When Ca₂Au₃Si (space group Pmm2, no. 25) is calculated with HSE06, the unit cell volume (6 atoms) is 132.1 Å³. We ran r2SCAN+SOC on AuBe5-type UNi₅ and found that its unit cell volume is 300.0 Å³ and its number of formula units Z is 4. When orthorhombic platinum monogermanide is calculated with r²SCAN, the unit cell volume (Z = 4) is 131.4 Å³ and the volume per atom is 16.42 Å³. We ran LDA on V₃PdCu (space group I4mm, no. 107) and found that its unit cell volume (Z = 2) is 126.1 Å³. We ran r²SCAN on InGaTe₃ (space group P6₃/mmc, no. 194) and found that its unit cell volume is 323.0 Å³ and its number of formula units Z is 2. We ran SevenNet-l3i5 (machine-learned potential) on Sr₂ZrPbO₆ (space group P4/mmm, no. 123) and found that its unit cell volume (10 atoms) is 152.5 Å³ and its volume per atom is 15.25 Å³. We ran sX-LDA on SnHgSe₂ (space group P6₃mc, no. 186) and found that its unit cell volume (8 atoms) is 241.7 Å³. When V₂FeNi₃ (space group P4/mmm, no. 123) is calculated with GGA-PBEsol, the unit cell volume is 67.10 Å³ and the number of formula units Z is 1. When BSCl (space group Pnma, no. 62) is calculated with r2SCAN+rVV10, the unit cell volume is 208.4 Å³ and the number of atoms in the cell is 12. We ran r2SCAN+rVV10 on La2HfSeS4 (space group Pmc21) and found that its unit cell volume is 366.7 Å³ and its number of formula units Z is 2. When Nb₃Mo₂Co (space group P4/mmm, no. 123) is calculated with HISS, the unit cell volume (6 atoms) is 94.21 Å³ and the volume per atom is 15.70 Å³. When pentatitanium trisilicide (Ti₅Si₃) (space group P6₃/mcm, no. 193) is calculated with GGA-PBE, the unit cell volume is 247.6 Å³ and the number of formula units Z is 2.